First-principles data

- lithium scandium pyrophosphate [C2]: r2SCAN meta-GGA magnetic moment per atom 0.00 μB/atom
- H5Ti2 [R-3m]: r2SCAN meta-GGA magnetic moment per atom 0.00 μB/atom
- Ba3CdGa2Si3 [P-62m]: r2SCAN meta-GGA magnetic moment per atom 0.05 μB/atom
- CsYCoS3 [Cmcm]: r2SCAN+rVV10 magnetic moment per atom 0.00 μB/atom
- InLuS2 [R-3m]: r2SCAN meta-GGA magnetic moment per atom 0.00 μB/atom
- CoLaPdSi2 [I-4m2]: DFT (PBE) magnetic moment per atom 0.23 μB/atom
- rock-salt scandium monoselenide [Fm-3m]: r2SCAN+rVV10 magnetic moment per atom 0.00 μB/atom
- AlSc2Tc [Fm-3m]: DFT (PBE) magnetic moment per atom 0.00 μB/atom
- Tc2MnB3 [Cmcm]: r2SCAN meta-GGA magnetic moment per atom 0.00 μB/atom
- Tl2Sn2S3 [C2/c]: r2SCAN+rVV10 magnetic moment per atom 0.00 μB/atom
- S4TaTl3 [I-43m]: r2SCAN meta-GGA magnetic moment per atom 0.00 μB/atom
- titanium diarsenide [I4/mcm]: r2SCAN meta-GGA magnetic moment per atom 0.00 μB/atom
- BaLiO3Y [Cmcm]: r2SCAN+rVV10 magnetic moment per atom 0.00 μB/atom
- LiPtAl [F-43m]: r2SCAN meta-GGA magnetic moment per atom 0.00 μB/atom
- manganese antimony nitride [P-4m2]: r2SCAN meta-GGA magnetic moment per atom 0.00 μB/atom
- F6Hg3Sn [C2/m]: r2SCAN+rVV10 magnetic moment per atom 0.00 μB/atom
- orthorhombic erbium chromite: r2SCAN+U (remark: 4f moments left out) magnetic moment per atom 0.00 μB/atom
- Cs2PbAs2 [Ibam]: r2SCAN+rVV10 magnetic moment per atom 0.00 μB/atom
- cadmium sulfate [I41/amd]: r2SCAN meta-GGA magnetic moment per atom 0.00 μB/atom
- NaTh3PbAs3 [Pm-3m]: r2SCAN meta-GGA magnetic moment per atom 0.00 μB/atom
- BaGePt3 [P4mm]: r2SCAN meta-GGA magnetic moment per atom 0.00 μB/atom
- Fe2GdH6 [F-43m]: r2SCAN meta-GGA magnetic moment per atom 0.44 μB/atom
- BaMg2S3 [Cmc21]: r2SCAN meta-GGA magnetic moment per atom 0.00 μB/atom
- CrGeO4 [I41/a]: HSE06 hybrid DFT magnetic moment per atom 0.33 μB/atom
- copper thiochromite [P21/m]: DFT (PBE) magnetic moment per atom 0.71 μB/atom; vs lab value: CuCr2S4 (spinel, Fd-3m): saturation moment per atom = 0.654 μB (4 K)
- CuKS [R32]: r2SCAN+rVV10 magnetic moment per atom 0.00 μB/atom
- Rb3Se8Zr4 [R3m]: r2SCAN+rVV10 magnetic moment per atom 0.00 μB/atom
- ClO4Ta [Pm]: r2SCAN+rVV10 magnetic moment per atom 0.00 μB/atom
- AgAlH4 [I-4]: r2SCAN meta-GGA magnetic moment per atom 0.00 μB/atom
- CoO6SbSr2 [P4/m]: r2SCAN meta-GGA magnetic moment per atom 0.00 μB/atom
- fluorite-type PtSn2: DFT (PBE) magnetic moment per atom 0.00 μB/atom
- IrNiO6Sr2 [R-3]: r2SCAN+U magnetic moment per atom 0.00 μB/atom